Computed values

With r2SCAN+U, we obtain for Ba2MnIrO6 [Fm-3m] a magnetisation μ0M of 0.17 T.
With r2SCAN, we obtain for Mg2Pt4Si3 [Cmce] a lightness (L*) of 78, a CIELAB red-green coordinate a* of 3, a CIELAB yellow-blue coordinate b* of 10 and a C* of 11.
Calculations on Li2In2TeSe3 [Pm] with HSE06 with spin-orbit coupling yield a minimum direct gap minus fundamental gap from HSE06 with spin-orbit coupling of 0.13 eV and a HSE06 band gap reduction due to spin-orbit coupling of 0.15 eV.
With r2SCAN + SOC, we obtain for ScZrMnCo3 [R3m] a local orbital moment on Co for spin quantisation along the c axis of 0.077 Bohr magnetons.
With r2SCAN, we obtain for Ca2CePaP4 [P2/m] a μ_Ce of 0.83 Bohr magnetons and a μ_Pa of 0.04 Bohr magnetons.
With r2SCAN+U, we obtain for CoRhF6 [P-1] an elastic constant C24 of 20.1 GPa, an elastic constant C25 of 1.5 GPa, an elastic constant C26 of 0.2 GPa, an elastic constant C34 of 0.7 GPa, an elastic constant C35 of -2.8 GPa and an elastic constant C36 of 3.2 GPa.
Calculations on Lu40O60 glass with r2SCAN+rVV10 (remark: a learned potential made the glass) yield a harmonic heat capacity at 500 K of 0.289 kJ/(kg K) and a harmonic heat capacity at 600 K of 0.296 kJ/(kg K).
With r2SCAN+rVV10, we obtain for PtIrTe6 [R-3] an imaginary dielectric function ε2 (interband only) at 3 eV of 19 and an imaginary dielectric function ε2 (interband only) at 5 eV of 6.6.
With r2SCAN+rVV10 with HSE06 band edges, we obtain for substitutional zirconium on the lanthanum site in TlLaGeSe4 [Pbca] an unpaired-spin count for q = +1 of 0.00, an unpaired-spin count for q = 0 of 1 and an unpaired-spin count for q = -1 of 0.00.
Calculations on MgZnGeO4 [P4_122] with r2SCAN yield an electron band mass of 0.32 m_e.
With r2SCAN, we obtain for BaPt4As6 [C2/c] an energy above the convex hull of 0.0 meV per atom, a cohesive energy per atom of 4.59 eV/atom, a density ρ of 10.25 g cm⁻³ and a formation energy E_f calculated with spin–orbit coupling (SOC) of -0.756 eV/atom.
Calculations on V3Fe5 [Im-3m] with r2SCAN yield a g(EF) of 0.67 per eV per atom.
With r2SCAN+U, we obtain for YFeO3 [P63cm] a DOS effective mass md* of the conduction band of 16 m_e, a conduction-band effective DOS at room temperature of 1.6e+21 cm^-3, an E(next same-spin CB) − E(lowest CB) of 0.00 eV, a hole mass of 4.2 m_e, a hole DOS mass mdh of 12 m_e and a valence-band effective DOS at room temperature of 9.9e+20 cm^-3.
Calculations on HfTa2C3 [Immm] with r2SCAN yield an atomic volume of 11.5 A^3/atom.
With HSE06, we obtain for Sr2MnAlS5 [P1] a calculated direct band gap of 1.31 eV.
With PBEsol, we obtain for Al6P5As [C222] (at p = 1 GPa) a lowest ω_opt(Γ) (< 0 if imaginary) of 105.4 1/cm, a lattice thermal conductivity at room temperature, averaged over x, y and z of 39.23 W m-1 K-1 and an average κL at room temperature (isotopically pure) of 39.23 W m-1 K-1.
With r2SCAN, we obtain for Ca6HfO8 [Fm-3m] a r2SCAN phonon thermal conductivity in the a direction at room temperature from Boltzmann transport theory of 7.53 W m-1 K-1, a b-axis κl at room temperature obtained by solving the BTE with the r²SCAN functional of 7.53 W m-1 K-1, a phonon thermal conductivity along the c axis at room temperature from r2SCAN Boltzmann transport calculations of 7.53 W m-1 K-1, a phonon mean free path at 50% cumulative lattice thermal conductivity at room temperature (BTE, r2SCAN) of 52.8 nm, a directionally averaged lattice thermal conductivity κl at room temperature for a monoisotopic composition (Peierls–Boltzmann equation, r2SCAN) of 7.59 W m-1 K-1 and a proportion of heat-carrying phonon scattering due to four-phonon interactions in an r2SCAN BTE calculation at room temperature of 4.2 %.
With vdW-DF3-opt1, we obtain for Ga2Al2NSb3 [P3m1] (remark: doubtful: it includes the strain energy of another functional's geometry) a ΔEf of -0.01 eV/atom.
With r2SCAN+rVV10, we obtain for Rb3NdTm2Te6 [C2/m] an electron band mass of 0.49 m_e.
Calculations on C7H6N4Se [P-1] with r2SCAN+rVV10 yield a mh* (harmonic average over directions) of 2.275 m_e.
With Boltzmann equation in r2SCAN+rVV10, we obtain for PbZrS3 [Pnma] (temperature: 300) a r2SCAN BTE lattice thermal conductivity at room temperature, averaged over x, y and z of 1.33 W m-1 K-1, a κ_lat along the lowest-conductivity axis (T = 300 K, BTE, r²SCAN) of 1.27 W m-1 K-1, a max/min LTC anisotropy at room temperature (DFT-r2SCAN + BTE) of 1.11, an average frequency-normalised phonon linewidth at room temperature (Boltzmann transport, r2SCAN) of 5.20 % and a r2SCAN BTE coherent share of κ_lat at room temperature of 28.70 %.
With r2SCAN, we obtain for LuVRh2SbAs [P-4m2] a calculated band gap of 0.39 eV.
Calculations on NaHf2N3 [P-3m1] (+0.5% biaxial strain in the (0001) plane) with PBEsol yield a lowest ω_opt(Γ) (< 0 if imaginary) of 70.85 1/cm.
Calculations on Na4CuCl5 [R3m] with HSE06 yield a ΔEf of -1.58 eV/atom.